Calculated properties

TiSiCSn (#156); r²SCAN; computed band gap: 0.00 eV
AlGaN₂ (#123), biaxial ε∥ = -1.2%, (001) plane; PBE+D3; computed band gap: 1.11 eV
AlV₄ (#139); r²SCAN; computed band gap: 0.00 eV
ThTeO₅ (#15); an optimally tuned hybrid with spin-orbit coupling; computed band gap: 4.76 eV
Al3PAsSb (Imm2); HSE03; computed band gap: 1.64 eV
CaSnS2 (P4/mmm); HSE; computed band gap: 0.00 eV
NbS2Cl2 (P-1); HSE; computed band gap: 2.52 eV; vs experiment: NbS2Cl2 (C2/m): band gap = 1.89 eV (single crystal, 298 K, indirect, optical absorption)
BiTlCl₆ (#12); DD-RSH-CAM with spin-orbit coupling; computed band gap: 3.24 eV
GeZnO₂ (#26); HSEsol; computed band gap: 3.00 eV
Zn₂CuPd (#123); r²SCAN; computed band gap: 0.00 eV
Li₂Si₃B₂O₁₀ (#43); HSE; computed band gap: 7.98 eV
Cs₆O₂Te (#157); HSE; computed band gap: 2.48 eV
dipotassium hexabromoosmate (#14); r2SCAN+rVV10; computed band gap: 0.40 eV
TlBr (Fm-3m), on the lattice of TlCl; PBE0; computed band gap: 2.70 eV; vs experiment: unstrained TlBr (CsCl type, Pm-3m): band gap = 2.68 eV
TiCu₃CsS₄ (#215); HSE; computed band gap: 2.63 eV
Cs2RbKI4 (Pmm2); G0W0 with spin-orbit coupling; computed band gap: 5.91 eV